Compound, Space group, System, Functional, Remark, Result
Be2TeSe, I-42d, "N on Te's site, in the growth that favours it most", r²SCAN with HSE06 band edges, -, formation energy with Fermi level at valence band top (charge 0) 3.07 eV; formation energy with Fermi level at valence band top (charge -1) 3.17 eV
In2S3, I41/amd, "In-site Mg, Wyckoff 8e, fractional coordinates (0, 0.25, 0.2), defect formation energy minimized over allowed chemical potentials", r²SCAN with HSE06 band edges, -, formation energy with Fermi level at valence band top (charge +2) 0.69 eV; formation energy with Fermi level at valence band top (charge 0) 1.02 eV; formation energy with Fermi level at valence band top (charge -1) 1.55 eV
Be2MgS3, Cc, "Mg-site Ho, growth conditions most conducive to defect formation", r²SCAN with HSE06 band edges, further charges may be stable, formation energy with Fermi level at valence band top (charge +1) -0.97 eV; formation energy with Fermi level at valence band top (charge 0) 2.42 eV; formation energy with Fermi level at valence band top (charge -1) 6.82 eV
zincblende ZnO, -, "Zn self-interstitial, growth conditions most conducive to defect formation", r²SCAN with HSE06 band edges, further charges may be stable, formation energy with Fermi level at valence band top (charge 0) 3.12 eV
KLaS2, R-3m, "F on S's site, in the growth that favours it most", r²SCAN+rVV10 with HSE06 band edges, -, formation energy with Fermi level at valence band top (charge +1) -2.15 eV; formation energy with Fermi level at valence band top (charge 0) 1.26 eV
calcite-type InBO3, R-3c, "In vacancy, in the growth that favours it most", r²SCAN with HSE06 band edges, further charges may be stable, formation energy with Fermi level at valence band top (charge +1) 6.93 eV; formation energy with Fermi level at valence band top (charge 0) 8.03 eV; formation energy with Fermi level at valence band top (charge -1) 9.57 eV; formation energy with Fermi level at valence band top (charge -2) 10.03 eV; formation energy with Fermi level at valence band top (charge -3) 12.71 eV
Ba2HfTiO6, P4mm, "F on O's site, site 1b at 0.5 0.5 0.96, in the growth that favours it most", r²SCAN with HSE06 band edges, further charges may be stable, formation energy with Fermi level at valence band top (charge +1) -3.46 eV; formation energy with Fermi level at valence band top (charge 0) 0.02 eV
Cu2Mg2Sr3As4, P-3m1, "Mg-on-Cu antisite, growth conditions most conducive to defect formation", r²SCAN with HSE06 band edges, -, formation energy with Fermi level at valence band top (charge +1) 0.60 eV; formation energy with Fermi level at valence band top (charge 0) 1.56 eV
MgBaAsF, P4/nmm, "As-site C, growth conditions most conducive to defect formation", r²SCAN with HSE06 band edges, -, formation energy with Fermi level at valence band top (charge 0) 1.94 eV; formation energy with Fermi level at valence band top (charge -1) 3.13 eV
Sr3TeS2, Immm, "Sr vacancy, site 4i at 0 0 0.32, in the growth that favours it most", r²SCAN+rVV10 with HSE06 band edges, further charges may be stable, formation energy with Fermi level at valence band top (charge -2) 3.69 eV
wurtzite GaN, P63mc, "C on N's site, in the growth that favours it most", r²SCAN with HSE06 band edges, -, formation energy with Fermi level at valence band top (charge +1) 2.71 eV; formation energy with Fermi level at valence band top (charge 0) 2.60 eV; formation energy with Fermi level at valence band top (charge -1) 3.57 eV
FrScSe2O8, P-3, "O-site Cl, Wyckoff position 2d (1/3, 2/3, 0.13), in equilibrium with the host's decomposition products", r²SCAN with HSE06 band edges, -, formation energy with Fermi level at valence band top (charge +1) -0.65 eV; formation energy with Fermi level at valence band top (charge 0) 1.77 eV; formation energy with Fermi level at valence band top (charge -1) 4.84 eV
Bi2S6O21, P-1, "Bi-site Sn, most favourable growth environment for this defect, position 2i, (x, y, z) = (0.09, 0.09, 0.27)", r²SCAN+rVV10 with HSE06 band edges, -, formation energy with Fermi level at valence band top (charge 0) 1.60 eV; formation energy with Fermi level at valence band top (charge -1) 3.90 eV
orthorhombic Sb2Se3, -, "Se-site Br, Wyckoff 4c, x = 0.21, y = 0.25, z = 0.31, in the chemical potential limit that most favors the defect", r²SCAN+rVV10 with HSE06 band edges, -, formation energy with Fermi level at valence band top (charge +1) -0.47 eV; formation energy with Fermi level at valence band top (charge -1) 1.85 eV
HoLi3Sb2, P-3m1, "Ho-site Mg, growth conditions most conducive to defect formation", r²SCAN with HSE06 band edges, -, formation energy with Fermi level at valence band top (charge 0) 0.46 eV; formation energy with Fermi level at valence band top (charge -1) 0.46 eV
Ga2Ca3P4, C2/c, "P vacancy, 8f site at (0.15, 0.09, 0.94), most favorable growth conditions for the defect", r²SCAN with HSE06 band edges, further charges may be stable, formation energy with Fermi level at valence band top (charge -3) 5.95 eV
PrNaO2, I41/amd, "Na-site Mg, growth conditions most conducive to defect formation", r²SCAN with HSE06 band edges, further charges may be stable, formation energy with Fermi level at valence band top (charge +1) -2.40 eV; formation energy with Fermi level at valence band top (charge -1) 7.42 eV
InSiO3, P-31m, "O-site Cl, growth conditions most conducive to defect formation", r²SCAN with HSE06 band edges, -, formation energy with Fermi level at valence band top (charge -1) 6.64 eV
GaSr3N3, P63/m, "Ga self-interstitial, growth conditions most conducive to defect formation", r²SCAN with HSE06 band edges, further charges may be stable, formation energy with Fermi level at valence band top (charge +3) 0.73 eV; formation energy with Fermi level at valence band top (charge +2) 0.93 eV; formation energy with Fermi level at valence band top (charge +1) 1.34 eV; formation energy with Fermi level at valence band top (charge 0) 2.74 eV
ScCuSb2S5, Cmc21, "S vacancy, Wyckoff 4a (0, 0.15, 0.43), at the chemical potential limit that most favors the defect", r²SCAN+rVV10 with HSE06 band edges, further charges may be stable, formation energy with Fermi level at valence band top (charge +2) 0.28 eV; formation energy with Fermi level at valence band top (charge +1) 1.18 eV; formation energy with Fermi level at valence band top (charge 0) 1.69 eV
TaBiO4, Pnna, "Bi self-interstitial, growth conditions most conducive to defect formation", r²SCAN with HSE06 band edges, further charges may be stable, formation energy with Fermi level at valence band top (charge +5) -6.12 eV; formation energy with Fermi level at valence band top (charge +4) -5.34 eV; formation energy with Fermi level at valence band top (charge +3) -4.42 eV; formation energy with Fermi level at valence band top (charge +2) -1.25 eV; formation energy with Fermi level at valence band top (charge +1) 1.60 eV
BaCaMgAsP, Cmc21, "O on As's site, in the growth that favours it most", r²SCAN+rVV10 with HSE06 band edges, further charges may be stable, formation energy with Fermi level at valence band top (charge +1) 1.18 eV; formation energy with Fermi level at valence band top (charge 0) 2.47 eV
Cd2Na14O9, P-3, "Na-site Tb, 6g (0.04, 0.36, 0.09), in the defect's most favourable growth limit", r²SCAN with HSE06 band edges, further charges may be stable, formation energy with Fermi level at valence band top (charge +2) -2.16 eV
Mg2SrN2, P-3m1, "N-site O, growth conditions most conducive to defect formation", r²SCAN with HSE06 band edges, -, formation energy with Fermi level at valence band top (charge 0) 1.85 eV
Pb2B2O5, P1, "Pb-site Tl, Wyckoff 1a (0.57, 0.95, 0.86), at the chemical potential limit that most favors the defect", r²SCAN with HSE06 band edges, -, formation energy with Fermi level at valence band top (charge +1) 0.36 eV; formation energy with Fermi level at valence band top (charge 0) 1.14 eV; formation energy with Fermi level at valence band top (charge -1) 2.12 eV
Zn2CdTe3, Cc, "Cd-site In, growth conditions most conducive to defect formation", r²SCAN+rVV10 with HSE06 band edges, -, formation energy with Fermi level at valence band top (charge +1) -0.71 eV; formation energy with Fermi level at valence band top (charge -1) 2.82 eV
Ba3Si2As4, C2/c, "Se on As's site, site 8f at 0.24 0.43 0.25, in the growth that favours it most", r²SCAN+rVV10 with HSE06 band edges, -, formation energy with Fermi level at valence band top (charge +1) -0.05 eV; formation energy with Fermi level at valence band top (charge 0) 1.25 eV
λ-PrBO3, -, "B-site Ge, growth conditions most conducive to defect formation", r²SCAN with HSE06 band edges, further charges may be stable, formation energy with Fermi level at valence band top (charge +1) -0.54 eV; formation energy with Fermi level at valence band top (charge 0) 2.94 eV; formation energy with Fermi level at valence band top (charge -1) 6.32 eV
BeNa2B2O5, C2/c, "Na-site Ce, growth conditions most conducive to defect formation", r²SCAN with HSE06 band edges, -, formation energy with Fermi level at valence band top (charge +3) -6.82 eV; formation energy with Fermi level at valence band top (charge +2) -6.17 eV; formation energy with Fermi level at valence band top (charge +1) -1.67 eV; formation energy with Fermi level at valence band top (charge 0) 3.31 eV; formation energy with Fermi level at valence band top (charge -1) 9.57 eV; formation energy with Fermi level at valence band top (charge -2) 16.07 eV
Cu2HgGeTe2Se2, C2, "Se on Te's site, in the growth that favours it most", r²SCAN+rVV10 with HSE06 band edges, -, formation energy with Fermi level at valence band top (charge 0) 0.09 eV
ScCuS2, P3m1, "Cu vacancy, growth conditions most conducive to defect formation", r²SCAN with HSE06 band edges, -, formation energy with Fermi level at valence band top (charge 0) 0.65 eV; formation energy with Fermi level at valence band top (charge -1) 0.68 eV
Cu2GeSe3, Cc, "Se-site N, Wyckoff 4a (0.38, 0.08, 0.13), at the chemical potential limit that most favors the defect", r²SCAN with HSE06 band edges, further charges may be stable, formation energy with Fermi level at valence band top (charge -1) 2.52 eV